Simulation summary

Q: What does r²SCAN + SOC give for holes in SbSe (Imm2) (remark: The undoped crystal's own electrons and holes change the coefficient by 10 μV/K or more up to 10²⁰ per cm³ at 300 K, up to 10²⁰ at 600 K and up to 10²⁰ at 900 K, and the second set's often at heavier doping and lower temperature too. Those values, of which some even have their sign reversed, hang on the overlap, and on giving electrons and holes the same relaxation time. r2SCAN can close a real gap. HSE06 gives these bands a gap of 0.02 eV)?
A: The 600 K Seebeck coefficient when doped to 1e+18 carriers per cubic centimeter is 5 μV/K, the 600 K Seebeck coefficient when doped to 1e+19 carriers per cubic centimeter is 22 μV/K, the 600 K Seebeck coefficient when doped to 1e+20 carriers per cubic centimeter is 122 μV/K and the 600 K Seebeck coefficient when doped to 1e+21 carriers per cubic centimeter is 77 μV/K.